Simulation summary

Ca2ScMn6Si6 (I4/mmm) was studied in r2SCAN, where its volume of the conventional unit cell equals 504.0 Å³ and its number of atoms in the cell equals 30.
nitrogen (P4_2/mnm) was studied in r²SCAN+D3(BJ) (remark: doubtful: two programs disagree under rev-vdW-DF2), where its volume of the conventional unit cell equals 76.28 Å³ and its number of atoms in the cell equals 4.
Within LDA, sinoite (disilicon dinitride oxide) is found to have a cell volume V of 234.7 Å³, a number of atoms in the cell of 20 and a volume per atom of 11.74 Å³.
Mg3GaN (Pm-3m) was studied in PBEsol, where its volume of the conventional unit cell equals 77.21 Å³ and its number of atoms in the cell equals 5.
Ti5Mo3C2N2 (C2) was studied in r2SCAN, where its conventional cell volume (Z = 2) equals 304.7 Å³.
NiAs-type PtBi (P63/mmc) was studied in SevenNet-0 (machine-learned potential), where its volume of the unit cell (Z = 2) equals 94.70 Å³.
Within r2SCAN, VAu2Ag6 (C2/m) (remark: not the ground state) is found to have a cell volume V (18 atoms) of 309.9 Å³.
Au2Ag3NiIn2 (Amm2) was studied in MACE-MPA-0 (machine-learned potential), where its cell volume (16 atoms) equals 287.7 Å³ and its volume per atom equals 17.98 Å³.
Al4ZrTiO10 (Amm2) was studied in HSE06, where its unit-cell volume equals 339.2 Å³, its number of formula units Z equals 2 and its volume per atom equals 10.60 Å³.
Within LDA, ordered Mg0.25Zn0.75Se0.5Te0.5 (Cm) is found to have a cell volume (16 atoms) of 417.7 Å³ and a volume per atom of 26.10 Å³.
cadmium hydroxide (Pna2_1) was studied in r²SCAN+D3, where its volume of the unit cell (20 atoms) equals 198.2 Å³ and its volume per atom equals 9.910 Å³.
GaAl3AsBi3 (P3m1) was studied in HSE06, where its cell volume (Z = 1) equals 237.7 Å³ and its volume per atom equals 29.72 Å³.
cubic potassium hexachlorotellurate (Fm-3m) was studied in r2SCAN, where its unit cell volume equals 1053 Å³ and its number of formula units Z equals 4.
antifluorite rubidium selenide (Fm-3m) was studied in LDA, where its cell volume (Z = 4) equals 472.0 Å³.
Within r²SCAN+rVV10, K2MgSiS4 (I-42m) is found to have a conventional cell volume (Z = 2) of 365.4 Å³ and a volume per atom of 22.84 Å³.
Within PBEsol, Ga3V3N8 (P-6) is found to have a unit cell volume of 179.8 Å³ and a number of formula units Z of 1.
In4NP2As (R3m) was studied in PBEsol, where its unit cell volume (hexagonal axes, Z = 3) equals 561.8 Å³ and its volume per atom equals 23.41 Å³.
Within PBEsol, RbScC2S6 (R-3) is found to have a conventional cell volume (hexagonal axes, 30 atoms) of 732.4 Å³.
LaBiO3 (R-3) was studied in vdW-DF-cx, where its unit-cell volume (hexagonal axes) equals 510.4 Å³ and its number of formula units Z equals 6.
Within r²SCAN+D3(BJ), BaSrRhO3 (C2/m) is found to have a unit cell volume of 381.6 Å³ and a number of atoms in the cell of 24.
Within r2SCAN, Ta2NbW2Si4 (C2/m) is found to have a conventional cell volume of 281.7 Å³ and a number of formula units Z of 2.
Sc3Mg2Hf (P4/mmm) was studied in r2SCAN, where its unit-cell volume (Z = 1) equals 140.4 Å³.
Within PET-OMAD-S (machine-learned potential), Cd2SSe (Cm) is found to have a unit cell volume of 211.2 Å³, a number of formula units Z of 2 and a volume per atom of 26.40 Å³.
In2PAs (P-4m2) was studied in PBEsol, where its unit cell volume equals 106.7 Å³ and its number of formula units Z equals 1.
Within HSE06+D3, Cs2GeI4 (I4/mmm) is found to have a conventional cell volume (Z = 2) of 623.6 Å³.
Within r2SCAN, GdNi3AlB (P6/mmm) is found to have a unit cell volume of 156.1 Å³, a number of formula units Z of 2 and a volume per atom of 13.01 Å³.
Within optB88-vdW, AuCuGa2Te4 (I-42m) is found to have a unit cell volume of 483.8 Å³, a number of formula units Z of 2 and a volume per atom of 30.24 Å³.
AlB2-type TaB2 (P6/mmm) was studied in PBEsol, where its unit cell volume equals 27.09 Å³ and its number of atoms in the cell equals 3.
Cd2Mn5Fe2S10 (P1) was studied in r²SCAN+rVV10, where its volume of the conventional unit cell equals 413.4 Å³, its number of atoms in the cell equals 19 and its volume per atom equals 21.76 Å³.
Within PW91, Mg2InGa3O8 (R-3m) is found to have a unit cell volume (hexagonal axes) of 488.1 Å³ and a number of formula units Z of 3.
Within PBEsol, B2 CoGa is found to have a unit cell volume of 22.90 Å³ and a number of atoms in the cell of 2.
Within r2SCAN, BaCa2Zn2 (Cmmm) is found to have a unit-cell volume (Z = 2) of 335.6 Å³ and a volume per atom of 33.56 Å³.